DFT results

Crystal	Space group	Theory	Result
Ir6GdB3	P-6	DFT (r2SCAN)	unit cell volume 133.8 Å³; number of formula units Z 1; volume per atom 13.38 Å³
Y3Zr3Sb5As	Cm	DFT (PBEsol)	unit cell volume 607.1 Å³; number of atoms in the cell 24
WZrN2	P-6	MACE-MPA-0 (machine-learned potential)	volume of the unit cell (12 atoms) 139.5 Å³
MoW2GeSi5	Cm	DFT (r2SCAN)	cell volume 246.1 Å³; number of formula units Z 2; volume per atom 13.67 Å³
HZO	I4_1/amd	DFT (PBE)	cell volume V (24 atoms) 265.3 Å³
Cu2YLiO4	I4_1/a	DFT (r2SCAN)	conventional cell volume (32 atoms) 343.4 Å³; volume per atom 10.73 Å³
Pt3Li2SN8	R-3m	DFT (PBE)	volume of the unit cell (hexagonal axes) 467.2 Å³; number of formula units Z 3; volume per atom 11.12 Å³
rocksalt indium nitride	Fm-3m	PET-OMAD-S (machine-learned potential)	volume of the unit cell 100.6 Å³; number of atoms in the cell 8
orthorhombic perovskite yttrium scandate	-	SevenNet-0 (machine-learned potential)	conventional cell volume 251.6 Å³; number of formula units Z 4
YGa5N6	P3m1	PET-OMAD-S+D3(BJ) (machine-learned potential)	unit cell volume (Z = 1) 145.7 Å³
HgAg2GeS2Te2	Aem2	PET-OMat-S (machine-learned potential)	unit cell volume (Z = 4) 909.5 Å³
MgZnV2F10	C2	DFT (PBEsol)	unit-cell volume 346.7 Å³; number of formula units Z 2; volume per atom 12.38 Å³
Au3Hf5	P4/mmm	MACE-MPA-0 (machine-learned potential)	cell volume V 161.2 Å³; number of formula units Z 1
La3Pd2Sn4	C2/m	DFT (PBEsol)	unit cell volume (Z = 2) 461.9 Å³; volume per atom 25.66 Å³
wurtzite-stannite copper zinc silicon sulfide	-	DFT (r2SCAN)	unit cell volume 286.6 Å³; number of formula units Z 2; volume per atom 17.91 Å³
HgZnCu4Cd2Ba2	C222	hybrid DFT (HSE06)	unit cell volume (20 atoms) 468.6 Å³; volume per atom 23.43 Å³